DFT results

Formula, Space group, Method, Result
Ac₂MgCd₃Al₄ intermetallic, C222, DFT-PBEsol, unit cell volume 473.6 Å³; number of formula units Z 2
In₃GaN₂As₂, Cm, r2SCAN+SOC, unit cell volume 317.2 Å³; number of formula units Z 2; volume per atom 19.83 Å³
mercury zinc sulfide HgZn₃S₄, P3m1, Stillinger-Weber (force field), unit cell volume 168.5 Å³; number of formula units Z 1; volume per atom 21.06 Å³
Mo₃SiGe₅, C2, MACE-MPA-0 (machine-learned potential), volume of the conventional unit cell (Z = 2) 271.7 Å³
Ba₄AsF₁₁, I4, DFT-HSE06, unit cell volume (Z = 2) 556.8 Å³
FeSi(PO4)2, C2/m, r2SCAN+U, volume of the unit cell (24 atoms) 247.9 Å³
manganese iridium nitride Mn₆Ir₂N, P4/mmm, DFT-r2SCAN, volume of the unit cell (9 atoms) 116.7 Å³
GaBP₂, P4̄m2, DFT-PBEsol, volume of the conventional unit cell 61.91 Å³; number of atoms in the cell 4; volume per atom 15.48 Å³
MnTaMoIr intermetallic, P4₂/mmc, rVV10, unit cell volume 124.9 Å³; number of formula units Z 2
Th₄U₃Tc₃ intermetallic, P6₃mc, DFT-r2SCAN, volume of the unit cell (Z = 2) 502.2 Å³
beta-SnTe, -, DFT-PBEsol, cell volume V 248.9 Å³; number of atoms in the cell 8
HgIBr, P4₂mc, r2SCAN+D4, unit-cell volume 223.4 Å³; number of formula units Z 2; volume per atom 37.24 Å³
zinc-blende HgSe, -, DFT-PBE, volume of the unit cell (Z = 4) 248.3 Å³
LiHgSeI, R3m, DFT-r2SCAN, "cell volume V (hexagonal axes, 12 atoms) 370.3 Å³"
Cu3Au-type HfRh₃, -, DFT-r2SCAN, volume of the conventional unit cell 59.90 Å³; number of formula units Z 1
tantalum silicide TaSi₃, C222, DFT-r2SCAN, unit cell volume 347.0 Å³; number of formula units Z 6
body-centered cubic Ta, -, DFT-r2SCAN, unit cell volume 36.10 Å³; number of atoms in the cell 2; volume per atom 18.05 Å³
lanthanum vanadium nitride LaVN₂, P4/nmm, DFT-PBE, unit cell volume (Z = 2) 109.5 Å³; volume per atom 13.69 Å³
yttrium cadmium silicide YCd₃Si₂, P6/mmm, PET-OMat-S (machine-learned potential), unit-cell volume (Z = 1) 131.2 Å³
RbMn2CuP2, I4/mmm, DFT-r2SCAN, unit cell volume (Z = 2) 254.5 Å³
TiGa₂Al intermetallic, I4/mmm, WC, conventional cell volume 122.9 Å³; number of formula units Z 2; volume per atom 15.36 Å³
zirconium titanium nitride ZrTi₅N, Cm, BEEF-vdW, unit-cell volume 228.9 Å³; number of formula units Z 2
niobium vanadium zinc carbide Nb₃VZn₂C₂, P3m1, DFT-PBEsol, volume of the conventional unit cell 109.0 Å³; number of atoms in the cell 8
Nb5Zn, Cmmm, DFT-HSE06, volume of the conventional unit cell 207.1 Å³; number of atoms in the cell 12
Si4B2O11, C2, r2SCAN+rVV10, unit-cell volume (Z = 2) 450.2 Å³
Cs2TlInTe2, Pm, PET-OMat-S (machine-learned potential), unit cell volume (12 atoms) 573.7 Å³
LuN, Fm-3m, DFT-PBEsol, unit-cell volume (Z = 4) 103.7 Å³
HfSeTe, C2/m, rev-vdW-DF2, unit cell volume (Z = 4) 339.8 Å³
nickel chromium fluoride NiCrF₅, C2/c, PBE+U, unit cell volume (Z = 4) 349.7 Å³
Sr2Ag, Pnma, DFT-r2SCAN, cell volume 461.0 Å³; number of formula units Z 4; volume per atom 38.41 Å³
ScI₃Cl₂, C2/c, r2SCAN+rVV10, unit cell volume 921.8 Å³; number of atoms in the cell 24; volume per atom 38.41 Å³
lanthanum zinc silicide La₂ZnSi, Fm3̄m, optB88-vdW, volume of the conventional unit cell (Z = 4) 411.6 Å³